{"formula": "Pu2TeI2", "sg": "No. 166", "xc": "r2SCAN+rVV10", "atomic volume [Å^3/atom]": 36.4}
{"formula": "Ga4Al5Sb9 (gallium aluminum antimonide)", "sg": "No. 5", "xc": "r2SCAN+rVV10", "E_f [eV atom⁻¹]": -0.22}